| formula | symmetry | case | method | remark | result |
|---|---|---|---|---|---|
| ruthenium | - | at 3 GPa | EAM (force field) | - | wavenumber of the lowest-lying optical phonon at the Brillouin zone centre (negative if imaginary) 153.0 1/cm |
| AlIn$_2$P$_3$ | I$\bar{4}$m2 | - | HSE06 | - | computed bandgap energy 2.2 eV |
| Ga$_2$Th | I4$_1$/amd | - | r²SCAN | - | compression modulus 103 GPa |
| PaU2Se3S3 | P-62m | - | r²SCAN | - | computed bandgap energy 0.0 eV |
| Cu$_3$Ni | Pm$\bar{3}$m | on the lattice of PtCu3 | r²SCAN | doubtful | density of states N(E) averaged over approximately E$_F$ ± 0.2 eV 0.560 states/eV per atom; mean magnitude of the group velocity on the Fermi surface 4.097 10⁵ m/s |
| PtLiSb | F$\bar{4}$3m | - | r²SCAN | - | density 9.30 g/cc; atomization energy per atom 3.93 eV per atom; N(E$_F$) 0.45 per eV per atom |
| Ba2SrHg3 | P-3m1 | - | LDA | - | computed bandgap energy 0.0 eV |
| LiCr2AsO6 | R3 | - | r2SCAN+U | - | density 5.00 g/cc; energy relative to competing phases 47 meV/atom |